formula; symmetry; case; theory; result
Ti3Ta5C4; P3m1; spin polarization neglected; r²SCAN; formation energy -0.70 eV per atom
Li2PbGeSe2S2; Fmm2; -; r2SCAN+SOC; volume 22.4 Å³ per atom
MgInAlTe4; I-4; -; r²SCAN; formation energy -0.68 eV per atom
LaYCrN4; P21/m; -; HSE06; "computed least direct gap 2.45 eV; computed band gap with spin-orbit coupling 2.41 eV"
Pd8Zr33N30; P-1; (001) surface plane; the study of adsorption in HSE06 (starting from r2SCAN's structures); "adsorption energy of H by HSE06 -0.26 eV; adsorption energy of OH by HSE06 1.20 eV; adsorption energy of H less that of OH by HSE06 -1.45 eV"
Sc2AuAl; P4/mmm; -; PBEsol; formation energy -0.63 eV per atom
Gd2PdSi3; P6/mmm; -; r²SCAN; "reflectance (450 nm) 46 %; reflectance (550 nm) 49 %; reflectance (633 nm) 49 %; reflectance (650 nm) 48 %"
Ni5AuZn6; Cmmm; -; r²SCAN; resistivity times mean free path along worst axis 14.2 ×10⁻¹⁶ Ω m²
NaTl; Fd-3m; -; r²SCAN; "mean Bader basin volume (Na) 10.9 Å³; mean Bader basin volume (Tl) 41.6 Å³"
Ba5SrO6; C2/m; -; r²SCAN; computed band gap 2.52 eV
Al6PAs5; C222; +0.75% equibiaxial strain in (001); PBEsol; computed band gap 1.25 eV
ordered In0.5Al0.5N; Pmc21; holes; HSE06 + SOC; "Seebeck coefficient at 900 K (doping 1e+18 per cm³) 732 μV/K; Seebeck coefficient at 900 K (doping 1e+19 per cm³) 534 μV/K; Seebeck coefficient at 900 K (doping 1e+20 per cm³) 340 μV/K; Seebeck coefficient at 900 K (doping 1e+21 per cm³) 174 μV/K"